Formula & Symmetry & System & Functional & Remark & Result & measured \\
\hline
V2RuNi2Si4 & P3m1 & - & LDA & - & formation energy -0.19 eV/atom & - \\
SrAl4O7 & C2/c & - & the RPA on formation and cohesion (on r²SCAN's orbitals) & - & cohesive energy by the RPA 6.03 eV per atom; formation energy by the RPA -3.39 eV per atom & - \\
C7H12AlBCl6N2 & P21 & - & r²SCAN+rVV10 & - & volume 13.1 Å³/atom & - \\
WPd2 & I4/mmm & - & PET-OMAD-S (machine-learned potential) & doubtful: the cell is unstable against strain in DFT & elastic constant C11 191.9 GPa; elastic constant C12 346.0 GPa; elastic constant C13 191.8 GPa; elastic constant C33 420.4 GPa; elastic constant C44 127.0 GPa & - \\
hexagonal As1 K1 Zn1 & No. 194 & mobile electrons & HSE06 + spin-orbit coupling & - & Seebeck coefficient at 600 K (doping 1e+18 per cm³) -324 μV/K; Seebeck coefficient at 600 K (doping 1e+19 per cm³) -148 μV/K; Seebeck coefficient at 600 K (doping 1e+20 per cm³) -63 μV/K & - \\
rhombohedral Al1 Ca1 Ir1 Sr1 & No. 160 & - & r²SCAN+rVV10 & - & quadrupole coupling size (Ca) 0.227 MHz; highest NQR line (Ca) 0.049 MHz; field gradient Vzz (Al) 3.97 ×10²¹ V/m²; field gradient's asymmetry (Al) 0.00; quadrupole coupling size (Al) 14.1 MHz; highest NQR line (Al) 4.22 MHz & - \\
monoclinic B16 Ba3 O8 & No. 5 & - & r²SCAN & - & volume 10.9 Å³/atom & - \\
BaPuO3 & Pm-3m & - & r²SCAN+U & - & nearest neighbours (Pu–O) 2.21 Å; nearest neighbours (Ba–O) 3.12 Å & - \\
cubic Ba1 F6 Pu1 & No. 225 & - & r²SCAN & - & distance to the next valence band of its spin 0.55 eV & - \\
orthorhombic Cd2 K2 O12 S3 & No. 19 & - & r²SCAN & - & energy above hull 0.0 meV/atom; cohesive energy 4.20 eV/atom; density 3.67 g/cm³ & density 3.7 g/cm³ (orthorhombic, single crystal) \\
monoclinic Ga7 Zn5 & No. 12 & - & r²SCAN & - & nearest neighbours (Zn–Ga) 2.56 Å; nearest neighbours (Ga–Ga) 2.57 Å; nearest neighbours (Zn–Zn) 2.67 Å & - \\
orthorhombic Ba1 Bi2 Sn1 & No. 63 & +1% (100) biaxial strain & GGA-PBEsol & - & density of states within about 0.2 eV of the Fermi level 0.455 states/eV per atom; energy relative to the unstrained cell 0.831 meV/atom; mean in-plane stress, positive in tension 0.480 GPa & - \\